[DFT-r2SCAN] Ni2Ir [Cmcm]: energy above hull = 92 meV/atom, cohesive energy = 5.40 eV/atom, states at Fermi level = 1.27 per eV per atom, unenhanced Sommerfeld coefficient = 9.00 mJ/(mol K²), density = 14.16 g/cm³, formation energy with spin-orbit coupling = 0.071 eV/atom
[DFT-r2SCAN] Mn2Pd5Sc [#139]: energy above hull = 23 meV/atom, cohesive energy = 4.56 eV/atom, states at Fermi level = 0.34 per eV per atom, unenhanced Sommerfeld coefficient = 6.48 mJ/(mol K²), density = 9.34 g/cm³
[DFT-r2SCAN] AuHfPtZn [#216]: energy above hull = 87 meV/atom, cohesive energy = 4.91 eV/atom, states at Fermi level = 0.44 per eV per atom, unenhanced Sommerfeld coefficient = 4.12 mJ/(mol K²), density = 15.63 g/cm³, formation energy with spin-orbit coupling = -0.677 eV/atom
[DFT-r2SCAN] GeIr4Zn2Zr [#123]: energy above hull = 39 meV/atom, cohesive energy = 5.66 eV/atom, states at Fermi level = 0.24 per eV per atom, unenhanced Sommerfeld coefficient = 4.48 mJ/(mol K²), density = 15.06 g/cm³, formation energy with spin-orbit coupling = -0.505 eV/atom
[PBEsol+DMFT] RhV [#65]: electronic heat capacity coefficient γ = 5.952 mJ/(mol K²)
[DFT-r2SCAN] AuCrPd14 [#123]: energy above hull = 7 meV/atom, cohesive energy = 4.07 eV/atom, states at Fermi level = 1.39 per eV per atom, unenhanced Sommerfeld coefficient = 52.3 mJ/(mol K²), density = 11.99 g/cm³, formation energy with spin-orbit coupling = -0.053 eV/atom
[PBEsol+DMFT] Nb2Co7, (001) film, about 12 Å thick, with Ru for the outermost Co: electronic heat capacity coefficient γ = 44.127 mJ/(mol K²)
[DFT-r2SCAN] Ti3MoAu [Cmcm]: energy above hull = 76 meV/atom, cohesive energy = 4.88 eV/atom, states at Fermi level = 0.67 per eV per atom, unenhanced Sommerfeld coefficient = 7.95 mJ/(mol K²), density = 9.01 g/cm³, formation energy with spin-orbit coupling = -0.284 eV/atom
[DFT-r2SCAN] LiPuS4U2 [#10]: energy above hull = 38 meV/atom, cohesive energy = 5.28 eV/atom, states at Fermi level = 0.40 per eV per atom, unenhanced Sommerfeld coefficient = 7.60 mJ/(mol K²), density = 8.16 g/cm³, formation energy with spin-orbit coupling = -1.808 eV/atom
[DFT-r2SCAN] NiRhZn [P-3m1]: energy above hull = 72 meV/atom, cohesive energy = 4.07 eV/atom, states at Fermi level = 0.41 per eV per atom, unenhanced Sommerfeld coefficient = 2.88 mJ/(mol K²), density = 10.04 g/cm³
[PBEsol+DMFT] TiZrCN [R3m]: electronic heat capacity coefficient γ = 3.172 mJ/(mol K²)
[DFT-r2SCAN] CoIr2La8 [#12]: energy above hull = 55 meV/atom, cohesive energy = 4.94 eV/atom, states at Fermi level = 0.80 per eV per atom, unenhanced Sommerfeld coefficient = 20.8 mJ/(mol K²), density = 7.15 g/cm³, formation energy with spin-orbit coupling = -0.342 eV/atom
[r²SCAN+rVV10, harmonic] Ge3O9Sb2 [#176]: ratio of the lowest phonon gap's upper edge to its lower (1 if there is no gap) by r2SCAN = 1.12, zero-point energy by r2SCAN = 70.4 meV per atom, vibrational entropy at 298 K by r2SCAN = 312 J/(mol K)
[DFT-r2SCAN] Cu2GaAlSe4 [I-4]: vibrational entropy (50 K) = 35.2 J/(mol K), vibrational entropy (100 K) = 100.0 J/(mol K), vibrational entropy (200 K) = 204.8 J/(mol K), vibrational entropy (298 K) = 276.8 J/(mol K), vibrational entropy (600 K) = 411.2 J/(mol K), vibrational entropy (1000 K) = 512.0 J/(mol K)
[DFT-r2SCAN] BaGaGe2Pd [#119]: energy above hull = 76 meV/atom, cohesive energy = 3.91 eV/atom, states at Fermi level = 0.30 per eV per atom, unenhanced Sommerfeld coefficient = 3.55 mJ/(mol K²), density = 7.03 g/cm³
[r²SCAN+rVV10] AgSe3Te2 [#71]: energy above hull = 71 meV/atom, cohesive energy = 2.70 eV/atom, states at Fermi level = 0.41 per eV per atom, unenhanced Sommerfeld coefficient = 5.82 mJ/(mol K²), density = 6.69 g/cm³, formation energy with spin-orbit coupling = 0.014 eV/atom
[DFT-r2SCAN] Ti3FePd2Al3 [P-62m]: energy above hull = 53 meV/atom, cohesive energy = 4.73 eV/atom, states at Fermi level = 0.46 per eV per atom, unenhanced Sommerfeld coefficient = 9.72 mJ/(mol K²), density = 6.07 g/cm³
[PBEsol+DMFT] S2Se2TiV [#164]: electronic heat capacity coefficient γ = 16.230 mJ/(mol K²)
[DFT-r2SCAN] Cu2O4W [#2]: isochoric heat capacity (50 K) = 37.1 J/(mol K), isochoric heat capacity (100 K) = 72.1 J/(mol K), isochoric heat capacity (200 K) = 113.4 J/(mol K), isochoric heat capacity (298 K) = 135.8 J/(mol K), isochoric heat capacity (600 K) = 161.7 J/(mol K), isochoric heat capacity (1000 K) = 169.4 J/(mol K)
[r²SCAN+rVV10] Sb5Y4Zr [#87]: energy above hull = 33 meV/atom, cohesive energy = 4.99 eV/atom, states at Fermi level = 0.26 per eV per atom, unenhanced Sommerfeld coefficient = 6.1 mJ/(mol K²), density = 6.19 g/cm³, formation energy with spin-orbit coupling = -1.260 eV/atom
[PBEsol+DMFT] MnGaAl2 [I4/mmm], (100) surface, 3.7 Å film: electronic heat capacity coefficient γ = 31.344 mJ/(mol K²)
[DFT-r2SCAN] Ga2La5Te [#140]: energy above hull = 36 meV/atom, cohesive energy = 4.26 eV/atom, states at Fermi level = 0.89 per eV per atom, unenhanced Sommerfeld coefficient = 16.80 mJ/(mol K²), density = 6.41 g/cm³, formation energy with spin-orbit coupling = -0.804 eV/atom
[DFT-r2SCAN] B1 titanium carbide (TiC): mean linear thermal expansion coefficient at 300 K = 5.633 10⁻⁶/K, mean Grüneisen parameter at 300 K = 1.590, heat capacity at constant pressure at 300 K = 34.42 J/(mol K), entropy at 298.15 K = 24.56 J/(mol K); vs lab value: linear thermal expansion coefficient 7.4 10⁻⁶/K (B1 (NaCl), MC_x), heat capacity 33.8 J/(mol K) (NaCl type), standard entropy 24.23 J/(mol K) (298 K)
[DFT-r2SCAN] B2Cr2Fe5Si [#127]: energy above hull = 165 meV/atom, cohesive energy = 4.83 eV/atom, states at Fermi level = 0.41 per eV per atom, unenhanced Sommerfeld coefficient = 9.8 mJ/(mol K²), density = 7.24 g/cm³